DFT results

r2SCAN+rVV10 predicts that rhombohedral B$_2$CsI$_8$Tl (space group R$\bar{3}$) has a formation energy of -0.48 eV per atom.
r2SCAN+U predicts that tetragonal Bi$_2$CeClO$_4$ (space group P4/mmm) has a formation energy of -2.25 eV per atom.
PET-OMat-S (machine-learned potential) predicts that trigonal Ru$_7$Ta$_4$Ti (space group P3m1) has a formation energy of -0.15 eV per atom.
r²SCAN gives cubic AlRuSc$_2$ (space group Fm$\bar{3}$m) a formation energy of -0.56 eV per atom.
MACE-MPA-0+D3(BJ) (machine-learned potential) predicts that triclinic Ag$_2$SeSiSrTe$_3$ (space group P1) has a formation energy of -0.52 eV per atom.
r2SCAN+rVV10 gives Y3As2Te (space group Immm) a formation energy of -1.78 eV per atom.
r²SCAN predicts that cubic InMgSc$_6$ (space group Fm$\bar{3}$m) has a formation energy of -0.15 eV per atom.
r²SCAN gives orthorhombic RhSr$_3$Zn (space group Pmmn) a formation energy of -0.22 eV per atom.
r²SCAN predicts that monoclinic HfNTi$_4$ (space group C2/c) has a formation energy of -0.69 eV per atom.
SOGGA predicts that ZrCu2Ni2Ga (space group Imm2) has a formation energy of -0.34 eV per atom.
vdW-DF-cx predicts that tetragonal Al$_2$Ga$_2$In$_3$Sb$_7$ (space group I$\bar{4}$m2) (remark: doubtful: it includes the strain energy of another functional's geometry) has a formation energy of -0.06 eV per atom.
PBEsol gives monoclinic K$_2$S$_3$Si (space group C2/m) a formation energy of -1.14 eV per atom.